DFT-r2SCAN predicts that rhombohedral Y4Zn3Sn [R-3m, no. 166] (remark: metallic, and in good metals electrons carry most of the heat) has a Pugh's ductility index (B/G) of 1.78, a longitudinal elastic wave velocity (vl) of 4.42 km s⁻¹, a transverse elastic wave velocity vt of 2.50 km s⁻¹, an average acoustic velocity of 2.78 km s⁻¹, a ΘD of 289 K and a minimum lattice thermal conductivity of 0.64 W/m·K.

r²SCAN+U gives rhombohedral Mg2CrV3O8 [R-3, no. 148] a Pugh's ductility index (B/G) of 2.54, a longitudinal elastic wave velocity (vl) of 8.02 km s⁻¹, a transverse elastic wave velocity vt of 4.07 km s⁻¹, an average acoustic velocity of 4.56 km s⁻¹, a ΘD of 618 K and a minimum lattice thermal conductivity of 1.9 W/m·K.

DFT-r2SCAN gives orthorhombic W2Si [Fddd, no. 70] (remark: metallic, and in good metals electrons carry most of the heat) a Pugh's ductility index (B/G) of 1.85, a longitudinal elastic wave velocity (vl) of 5.82 km s⁻¹, a transverse elastic wave velocity vt of 3.26 km s⁻¹, an average acoustic velocity of 3.63 km s⁻¹, a ΘD of 444 K and a minimum lattice thermal conductivity of 1.2 W/m·K.

DFT-r2SCAN gives tetragonal Ca2GaSn4 [I4/mmm, no. 139] (remark: metallic, and in good metals electrons carry most of the heat) a Pugh's ductility index (B/G) of 1.92, a longitudinal elastic wave velocity (vl) of 3.71 km s⁻¹, a transverse elastic wave velocity vt of 2.06 km s⁻¹, an average acoustic velocity of 2.29 km s⁻¹, a ΘD of 226 K and a minimum lattice thermal conductivity of 0.48 W/m·K.